First-principles data

Q: What does GLLB-SC give for tetragonal CdAs2 (cadmium diarsenide) in I4_122 (+1.6% biaxial strain in (100), no Poisson relaxation) (remark: doubtful)?
A: The effective mass of electrons is 0.21 mₑ.
Experiment gives unstrained CdAs2 (I4122) an electron mass of 0.2 m_e.

Q: What does DFT-r2SCAN give for a sheet of SnGeSTe in Pm (1 layer)?
A: The effective mass of electrons is 0.20 mₑ.